Simulation summary

Formula & Symmetry & Theory & Result \\
\hline
CGe & #25 & DFT (PBEsol) & volume of the conventional unit cell (Z = 4) 96.90 Å³; volume per atom 12.11 Å³ \\
C$_{20}$H$_{24}$N$_2$O$_{14}$Rb$_2$ & #2 & r2SCAN+rVV10 & volume of the conventional unit cell 595.8 Å³; number of atoms in the cell 62 \\
NaTl$_2$Bi & #225 & DFT (PBEsol) & volume of the conventional unit cell 464.3 Å³; number of atoms in the cell 16 \\
Ta7Cr & R-3m & r2SCAN meta-GGA & volume of the conventional unit cell (hexagonal axes, Z = 6) 841.0 Å³; volume per atom 17.52 Å³ \\
SrCaSnGeSe4 & P2/m & r2SCAN+rVV10 & volume of the conventional unit cell 214.4 Å³; number of formula units Z 1 \\
TaPt$_3$ & #11 & r2SCAN meta-GGA & volume of the conventional unit cell 249.6 Å³; number of formula units Z 4; volume per atom 15.60 Å³ \\
NH$_4$H$_2$PO$_3$ & #14 & r2SCAN+rVV10 & volume of the conventional unit cell 370.0 Å³; number of formula units Z 4 \\
Mg$_8$Au$_2$Ga & #71 & r2SCAN meta-GGA & volume of the conventional unit cell (Z = 2) 431.0 Å³ \\
HfWZr$_2$C$_4$ & #166 & DFT (PBEsol) & volume of the conventional unit cell (hexagonal axes, Z = 3) 284.9 Å³ \\
Mg2ZnS3 & Cc & PET-OMat-S (machine-learned potential) & volume of the conventional unit cell 531.0 Å³; number of atoms in the cell 24 \\
Fe$_3$CoNi$_8$ & #10 & DFT-LDA & volume of the conventional unit cell 122.8 Å³; number of atoms in the cell 12 \\
L10 titanium aluminide & - & BEEF-vdW & volume of the conventional unit cell 32.36 Å³; number of atoms in the cell 2 \\
Ca3In2As4 & C2/m & PET-OMat-S (machine-learned potential) & volume of the conventional unit cell 472.1 Å³; number of atoms in the cell 18 \\
ZrSn$_2$CuN & #123 & DFT (PBEsol) & volume of the conventional unit cell (5 atoms) 91.30 Å³ \\
CuPd$_3$Ni$_4$ & #166 & EAM (force field) & volume of the conventional unit cell (hexagonal axes) 306.2 Å³; number of atoms in the cell 24 \\
TiSn$_3$Te$_8$ & #166 & r2SCAN meta-GGA & volume of the conventional unit cell (hexagonal axes, 36 atoms) 1178 Å³ \\